Computed values

According to HSE06, Sc3In3HfSe8 (R-3m, rhombohedral) has a calculated band gap Eg of 0.41 eV.

According to r²SCAN+SOC, Nb9Fe2Ru (C2/m, monoclinic) (biaxial ε∥ = -1%, (001) plane) has a density of states within about 0.4 eV of the Fermi energy of 0.681 states/eV per atom, an elastic strain energy of 3.200 meV per atom and an average in-plane stress (tensile positive) of -3.171 GPa.

At the PET-OMAD-S (machine-learned potential) level, Sc4Cu3Ag (Im-3m, cubic) shows an aggregate shear-wave velocity VS of 2.583 km/s and a Debye characteristic temperature from elastic data of 332.8 K.

At the r2SCAN level, MgNbFe4 (F-43m, cubic) shows a density of 6.98 g/cm^3, an energy relative to competing phases of 41 meV per atom, an atomization energy per atom of 4.44 eV/atom and an electronic density of states at the Fermi level N(EF) of 0.33 per eV per atom.

At the MS-PBEl level, Fe3PtNi2 (P3m1) (remark: doubtful: it includes the strain energy of another functional's geometry) shows a formation energy from the elements of 0.05 eV/atom.

According to r²SCAN+U, Fr2Cu3FeF12 (C2/m, monoclinic) has a volume of 15.4 Å³/atom.

According to PBEsol, Zr3As4 (I-43d) has a formation energy from the elements of -1.01 eV/atom.

At the HSE06 level, Ba3Al2N4 (Pnna, orthorhombic) shows a calculated minimum direct energy gap of 2.69 eV and a calculated band gap including spin-orbit coupling of 2.59 eV.

At the r²SCAN+U level, Mn2Pt2O7 (Fd-3m, cubic) shows an average on-site harmonic force constant for manganese of 124 N/m, an average on-site harmonic force constant for platinum of 738 N/m and an average on-site harmonic force constant for oxygen of 244 N/m.

According to r²SCAN+rVV10, Bi2S3 (C2/m, monoclinic) (remark: elastically unstable) has a density of 6.33 g/cm^3. In experiments on Bi2S3 (bismuthinite, Pnma), the density is 6.78 g/cm³.

At the r²SCAN+U level, InWOF2 (P4/mmm, tetragonal) shows a hole eff. mass (ab plane) of 2.9 m₀ and a c-axis hole effective mass of 1.2 m₀.

At the r²SCAN+rVV10 level, a ZrO2(100) (Pca2_1)/TaC(100) (Fm-3m) stack (remark: an idealized interface; this method failed its lab check) shows a frozen-ion inverse interfacial capacitance of -0.5 m²/F and an additional equivalent oxide thickness (EOT) with clamped ions of -0.2 angstrom.

According to r²SCAN+rVV10, Cs3SmTb2Te6 (C2/m, monoclinic) (remark: 4f levels left out) has a distance to the convex hull of 1 meV per atom, a density of 5.74 g/cm^3 and a ΔHf (incl. SOC) of -1.659 eV/atom.

At the r2SCAN level, Ca6Sn2NF (Fm-3m, cubic) (temperature: 600 K) shows a Λ_median of heat-carrying phonons of 8.7 nm, a v_median of heat-carrying phonons of 2.5 km/s and a median τph (heat carriers) of 3.8 ps.

At the r2SCAN level, Mg2Pt3Au3 (Pmmm) shows a real dielectric function ε1(633 nm) of -4.6 and an ε″(633 nm) of 25.

At the r2SCAN level, VRu2Rh8 (C2/m, monoclinic) shows a volume-specific absorption cross-section σ_abs/V of a small sphere in H₂O (400–700 nm) of 5.7 μm²/μm³ and a volume-specific absorption cross-section σ_abs/V of a small sphere in H₂O (700–1350 nm) of 1.6 μm²/μm³.

According to r²SCAN shifted to the HSE06 gap, Li4RuSiO6 (C2, monoclinic) has a principal refractive index at 589 nm (axis inclined 42° to c) of 2.22, a real part of the refractive index at 589 nm with the electric field 22° off the a axis of 2.36 and a b-axis refractive index at 589 nm of 2.50.

According to r2SCAN, FeCo7 (P4/mmm, tetragonal) has a shear modulus G of 81.5 GPa, a tensile modulus of 216 GPa, a Poisson ratio of 0.32, a density of 8.88 g/cm^3, a modulus of hydrostatic compression of 205 GPa and an A^U of 2.8.

According to r2SCAN, KPrP4O12 (P2_1, monoclinic) has a stiffness matrix element C11 of 84.0 GPa, a stiffness matrix element C12 of 15.8 GPa, a stiffness matrix element C13 of 35.2 GPa, a stiffness matrix element C22 of 89.8 GPa, a stiffness matrix element C23 of 27.9 GPa and a stiffness matrix element C33 of 96.8 GPa.

At the r2SCAN level, TaPt5Cu2 (I4/mmm, tetragonal) shows a real dielectric function ε1(633 nm) of 4.6 and an ε″(633 nm) of 31.

According to r2SCAN, Pb3MgTa2O9 (P-3m1) has an electron density-of-states effective mass of 0.67 m₀, an effective DOS Nc (T = 300 K) of 1.4e+19 cm⁻³, an energy difference between the first and second conduction bands of 0.50 eV, an effective hole mass of 0.56 m₀, a m*_DOS,h of 1.3 m₀ and an effective density of states for holes at room temperature of 3.6e+19 cm⁻³.

According to r2SCAN, Sr2PdAuIn4 (Amm2, orthorhombic) has a volume of 25.2 Å³/atom.

At the r²SCAN+SOC level, the Ag_Pd defect (14-fold site) in Mg2Pd5P2 (P4/mmm, tetragonal) (substitution level 1/20) shows a density of states within about 0.4 eV of the Fermi energy of 0.218 states/eV per atom.

At the r2SCAN level, Hf4GaAsN2 (P-6m2) shows a volume of 15.3 Å³/atom.